{"compound": "BeSnP2", "space_group": "I-42d", "method": "DFT (r2SCAN)", "lowest ω_opt(Γ) (< 0 if imaginary) [cm^-1]": 106.1, "directionally averaged lattice thermal conductivity κ_L at 300 K [W/mK]": 35.11, "basal-plane (⊥ c) lattice thermal conductivity at T = 300 K [W/mK]": 36.41, "phonon thermal conductivity along the c-axis at 300 K [W/mK]": 32.52, "isotropic average of the lattice thermal conductivity tensor at 300 K in the absence of isotopic disorder [W/mK]": 41.86}
{"compound": "InYAgNaI₆", "space_group": "R3", "method": "hybrid DFT (HSE06)", "lowest ω_opt(Γ) (< 0 if imaginary) [cm^-1]": 25.23}
{"compound": "lithium copper gallium selenide LiCuGa₂Se₄", "space_group": "I-42m", "system": "lattice parameters set to LiCuAl₂Se₄ values", "method": "PET-OMat-S (machine-learned potential)", "lowest ω_opt(Γ) (< 0 if imaginary) [cm^-1]": 65.30}
{"compound": "intermetallic Ag₅Sn", "space_group": "R32", "system": "+3.6% biaxial strain in (10-10), no Poisson relaxation", "method": "PET-OMAD-S (machine-learned potential)", "lowest ω_opt(Γ) (< 0 if imaginary) [cm^-1]": 61.46}
{"compound": "cubic AlSb", "system": "+2% axial strain along [110] at fixed cross-section", "method": "DFT (PBEsol)", "lowest ω_opt(Γ) (< 0 if imaginary) [cm^-1]": 302.1}
{"compound": "intermetallic MgNiCuSn", "space_group": "F-43m", "method": "PET-OMat-S (machine-learned potential)", "lowest ω_opt(Γ) (< 0 if imaginary) [cm^-1]": 102.2}
{"compound": "Mg2B", "space_group": "P-3m1", "method": "hybrid DFT (HSE06)", "lowest ω_opt(Γ) (< 0 if imaginary) [cm^-1]": 79.20}
{"compound": "barium scandium oxide Ba₃Sc₂O₇", "space_group": "I4/mmm", "method": "MACE-MPA-0 (machine-learned potential)", "lowest ω_opt(Γ) (< 0 if imaginary) [cm^-1]": 52.67}
{"compound": "barium indium nitride BaInN", "space_group": "P4/nmm", "method": "PET-MAD-S 1.6 (machine-learned potential)", "lowest ω_opt(Γ) (< 0 if imaginary) [cm^-1]": 56.08}
{"compound": "Ta4Nb", "space_group": "R-3m", "method": "DFT (PBEsol)", "lowest ω_opt(Γ) (< 0 if imaginary) [cm^-1]": 109.8}
{"compound": "intermetallic TiZrCrRu", "space_group": "P4mm", "method": "DFT (PBEsol)", "lowest ω_opt(Γ) (< 0 if imaginary) [cm^-1]": 139.2}
{"compound": "NbWSi", "space_group": "Pnma", "system": "on the lattice of HfWSi", "method": "DFT (r2SCAN)", "lowest ω_opt(Γ) (< 0 if imaginary) [cm^-1]": 87.00}
{"compound": "zinc tin oxide Zn₃SnO", "space_group": "Pm-3m", "method": "DFT (PBEsol)", "lowest ω_opt(Γ) (< 0 if imaginary) [cm^-1]": -133.7}
{"compound": "intermetallic Ti₂Co₃NiAl₆", "space_group": "I4mm", "method": "DFT (r2SCAN)", "lowest ω_opt(Γ) (< 0 if imaginary) [cm^-1]": 156.2}
{"compound": "intermetallic MgCdCu₂", "space_group": "Fm-3m", "method": "hybrid DFT (HSE06)", "lowest ω_opt(Γ) (< 0 if imaginary) [cm^-1]": 104.9}
{"compound": "CuLi₄NBrCl", "space_group": "Imm2", "system": "+1% biaxial strain in (010), no Poisson relaxation", "method": "DFT (r2SCAN)", "lowest ω_opt(Γ) (< 0 if imaginary) [cm^-1]": 85.61, "average high-frequency dielectric constant": 3.989, "polarization-averaged long-wavelength refractive index": 1.997}